DFT results

r2SCAN+rVV10 gives C26H34O8 (P1) a mean atoms-in-molecules (AIM) basin volume for C of 7.6 Å3, a mean atoms-in-molecules (AIM) basin volume for H of 6.1 Å3 and a mean atoms-in-molecules (AIM) basin volume for O of 16.7 Å3. r2SCAN+rVV10 gives Na2NpSbTe4 (P2/m) a mean atoms-in-molecules (AIM) basin volume for Na of 10.2 Å3, a mean atoms-in-molecules (AIM) basin volume for Np of 23.8 Å3, a mean atoms-in-molecules (AIM) basin volume for Sb of 25.3 Å3 and a mean atoms-in-molecules (AIM) basin volume for Te of 46.6 Å3. DFT-r2SCAN predicts that Ca3Pd2Ag (Cmmm) has a mean atoms-in-molecules (AIM) basin volume for Ca of 14.0 Å3, a mean atoms-in-molecules (AIM) basin volume for Pd of 31.5 Å3 and a mean atoms-in-molecules (AIM) basin volume for Ag of 30.7 Å3. DFT-r2SCAN predicts that Hf3Ru2Ag (P4/mmm) has a mean atoms-in-molecules (AIM) basin volume for Hf of 13.8 Å3, a mean atoms-in-molecules (AIM) basin volume for Ru of 21.5 Å3 and a mean atoms-in-molecules (AIM) basin volume for Ag of 22.3 Å3. DFT-r2SCAN gives Bi2O2Se (I4/mmm) a mean atoms-in-molecules (AIM) basin volume for Bi of 18.9 Å3, a mean atoms-in-molecules (AIM) basin volume for O of 12.4 Å3 and a mean atoms-in-molecules (AIM) basin volume for Se of 30.4 Å3. r2SCAN+rVV10 predicts that Tl2Y2PaS6 (C2/m) has a mean atoms-in-molecules (AIM) basin volume for Tl of 31.7 Å3, a mean atoms-in-molecules (AIM) basin volume for Y of 14.5 Å3, a mean atoms-in-molecules (AIM) basin volume for Pa of 20.1 Å3 and a mean atoms-in-molecules (AIM) basin volume for S of 31.7 Å3. DFT-r2SCAN predicts that Na3Th2PuN6 (C2/m) has a mean atoms-in-molecules (AIM) basin volume for Na of 9.3 Å3, a mean atoms-in-molecules (AIM) basin volume for Th of 19.9 Å3, a mean atoms-in-molecules (AIM) basin volume for Pu of 14.5 Å3 and a mean atoms-in-molecules (AIM) basin volume for N of 18.1 Å3. DFT-r2SCAN predicts that IrSi3P2 (P1) has a mean atoms-in-molecules (AIM) basin volume for Ir of 21.7 Å3, a mean atoms-in-molecules (AIM) basin volume for Si of 11.5 Å3 and a mean atoms-in-molecules (AIM) basin volume for P of 22.0 Å3. DFT-r2SCAN gives U4Re7Si6 (Im-3m) a mean atoms-in-molecules (AIM) basin volume for U of 17.7 Å3, a mean atoms-in-molecules (AIM) basin volume for Re of 17.4 Å3 and a mean atoms-in-molecules (AIM) basin volume for Si of 14.2 Å3. r2SCAN+U gives Cu3Fe4CmO12 (Im-3) a mean atoms-in-molecules (AIM) basin volume for Cu of 9.1 Å3, a mean atoms-in-molecules (AIM) basin volume for Fe of 7.3 Å3, a Bader basin volume averaged over Cm sites of 15.1 Å3 and a mean atoms-in-molecules (AIM) basin volume for O of 10.9 Å3. DFT-r2SCAN gives CaAl2O4 (P63) a mean atoms-in-molecules (AIM) basin volume for Ca of 12.7 Å3, a mean atoms-in-molecules (AIM) basin volume for Al of 3.5 Å3 and a mean atoms-in-molecules (AIM) basin volume for O of 17.4 Å3. DFT-r2SCAN predicts that VAl13 (C2/m) has a mean atoms-in-molecules (AIM) basin volume for V of 14.2 Å3 and a mean atoms-in-molecules (AIM) basin volume for Al of 16.1 Å3. r2SCAN+rVV10 predicts that Tl3Pu2ZrTe6 (C2/m) has a mean atoms-in-molecules (AIM) basin volume for Tl of 31.7 Å3, a mean atoms-in-molecules (AIM) basin volume for Pu of 23.7 Å3, a mean atoms-in-molecules (AIM) basin volume for Zr of 16.3 Å3 and a mean atoms-in-molecules (AIM) basin volume for Te of 41.2 Å3. DFT-r2SCAN gives TiAu4In (Pmmm) a mean atoms-in-molecules (AIM) basin volume for Ti of 10.3 Å3, a mean atoms-in-molecules (AIM) basin volume for Au of 20.4 Å3 and a mean atoms-in-molecules (AIM) basin volume for In of 15.6 Å3. DFT-r2SCAN gives Th2Cu (I4/mcm) a mean atoms-in-molecules (AIM) basin volume for Th of 28.6 Å3 and a mean atoms-in-molecules (AIM) basin volume for Cu of 19.2 Å3. DFT-r2SCAN gives ZrPdCuGa (F-43m) a mean atoms-in-molecules (AIM) basin volume for Zr of 13.3 Å3, a mean atoms-in-molecules (AIM) basin volume for Pd of 19.4 Å3, a mean atoms-in-molecules (AIM) basin volume for Cu of 14.6 Å3 and a mean atoms-in-molecules (AIM) basin volume for Ga of 15.4 Å3. r2SCAN+rVV10 gives ordered K1.5Na0.5InBr3 (C2/m) a mean atoms-in-molecules (AIM) basin volume for K of 21.8 Å3, a mean atoms-in-molecules (AIM) basin volume for Na of 10.5 Å3, a mean atoms-in-molecules (AIM) basin volume for In of 31.6 Å3 and a mean atoms-in-molecules (AIM) basin volume for Br of 44.2 Å3. r2SCAN+U gives LiMn4O8 (P212121) a mean atoms-in-molecules (AIM) basin volume for Li of 3.1 Å3, a mean atoms-in-molecules (AIM) basin volume for Mn of 7.0 Å3 and a mean atoms-in-molecules (AIM) basin volume for O of 13.2 Å3. DFT-r2SCAN predicts that Li4BiCuO6 (C2) has a mean atoms-in-molecules (AIM) basin volume for Li of 3.0 Å3, a mean atoms-in-molecules (AIM) basin volume for Bi of 12.1 Å3, a mean atoms-in-molecules (AIM) basin volume for Cu of 7.6 Å3 and a mean atoms-in-molecules (AIM) basin volume for O of 13.9 Å3. r2SCAN+rVV10 predicts that BaCuScTe3 (Cmcm) has a mean atoms-in-molecules (AIM) basin volume for Ba of 27.5 Å3, a mean atoms-in-molecules (AIM) basin volume for Cu of 15.5 Å3, a mean atoms-in-molecules (AIM) basin volume for Sc of 11.9 Å3 and a mean atoms-in-molecules (AIM) basin volume for Te of 39.6 Å3. DFT-r2SCAN gives Fr2Ga2Sb2O7 (P-3m1) a mean atoms-in-molecules (AIM) basin volume for Fr of 38.1 Å3, a mean atoms-in-molecules (AIM) basin volume for Ga of 9.2 Å3, a mean atoms-in-molecules (AIM) basin volume for Sb of 27.9 Å3 and a mean atoms-in-molecules (AIM) basin volume for O of 17.4 Å3. DFT-r2SCAN gives GaZr4S8 (F-43m) a mean atoms-in-molecules (AIM) basin volume for Ga of 14.3 Å3, a mean atoms-in-molecules (AIM) basin volume for Zr of 13.0 Å3 and a mean atoms-in-molecules (AIM) basin volume for S of 27.6 Å3. DFT-r2SCAN predicts that Fe7Ni2 (P-3m1) has a mean atoms-in-molecules (AIM) basin volume for Fe of 11.4 Å3 and a mean atoms-in-molecules (AIM) basin volume for Ni of 12.3 Å3. DFT-r2SCAN gives SrCuZn3 (Cmcm) a mean atoms-in-molecules (AIM) basin volume for Sr of 19.0 Å3, a mean atoms-in-molecules (AIM) basin volume for Cu of 19.8 Å3 and a mean atoms-in-molecules (AIM) basin volume for Zn of 19.4 Å3. r2SCAN+rVV10 predicts that C22H16N2O14 (P-1) has a mean atoms-in-molecules (AIM) basin volume for C of 8.5 Å3, a mean atoms-in-molecules (AIM) basin volume for H of 4.0 Å3, a mean atoms-in-molecules (AIM) basin volume for O of 16.3 Å3 and a mean atoms-in-molecules (AIM) basin volume for N of 9.2 Å3. DFT-r2SCAN predicts that La3AuZn3 (Imm2) has a mean atoms-in-molecules (AIM) basin volume for La of 26.0 Å3, a mean atoms-in-molecules (AIM) basin volume for Au of 27.9 Å3 and a mean atoms-in-molecules (AIM) basin volume for Zn of 23.9 Å3. r2SCAN+rVV10 predicts that Rb4AgI5 (I4) has a mean atoms-in-molecules (AIM) basin volume for Rb of 30.3 Å3, a mean atoms-in-molecules (AIM) basin volume for Ag of 24.8 Å3 and a mean atoms-in-molecules (AIM) basin volume for I of 58.1 Å3. DFT-r2SCAN predicts that Nb2Ru3Pt3 (Pmmm) has a mean atoms-in-molecules (AIM) basin volume for Nb of 11.7 Å3, a mean atoms-in-molecules (AIM) basin volume for Ru of 14.8 Å3 and a mean atoms-in-molecules (AIM) basin volume for Pt of 17.2 Å3. DFT-r2SCAN gives GdY2PdPt2In3 (Amm2) a mean atoms-in-molecules (AIM) basin volume for Gd of 17.5 Å3, a mean atoms-in-molecules (AIM) basin volume for Y of 15.5 Å3, a mean atoms-in-molecules (AIM) basin volume for Pd of 22.5 Å3, a mean atoms-in-molecules (AIM) basin volume for Pt of 28.8 Å3 and a mean atoms-in-molecules (AIM) basin volume for In of 22.5 Å3. DFT-r2SCAN gives YbCO3 (Pmmn) a mean atoms-in-molecules (AIM) basin volume for Yb of 14.5 Å3, a mean atoms-in-molecules (AIM) basin volume for C of 2.8 Å3 and a mean atoms-in-molecules (AIM) basin volume for O of 11.7 Å3. r2SCAN+rVV10 predicts that K2AgBr4 (P4/mmm) has a mean atoms-in-molecules (AIM) basin volume for K of 21.1 Å3, a mean atoms-in-molecules (AIM) basin volume for Ag of 23.5 Å3 and a mean atoms-in-molecules (AIM) basin volume for Br of 38.5 Å3. r2SCAN+rVV10 gives Rb2Pb3I8 (C2/m) a mean atoms-in-molecules (AIM) basin volume for Rb of 29.9 Å3, a mean atoms-in-molecules (AIM) basin volume for Pb of 26.9 Å3 and a mean atoms-in-molecules (AIM) basin volume for I of 54.8 Å3.